Calculated properties

* La2AlTe (space group Cmcm), temperature: 300, mass of: Al, mass: 128.0: Boltzmann equation in r²SCAN, with Al's mass set to 128 mean relative phonon linewidth at room temperature (BTE, r2SCAN, one element's mass changed) 1.00 %, wave-like tunneling fraction of the lattice thermal conductivity at room temperature from the Boltzmann transport equation in r2SCAN with the mass of one element altered 2.00 %, four-phonon scattering fraction for heat-carrying modes at room temperature from the Boltzmann transport equation with r2SCAN and an altered atomic mass for one element 15.0 %, phonon mean free path at 50% cumulative lattice thermal conductivity at room temperature (BTE, r2SCAN, one element's mass changed) 26.5 nm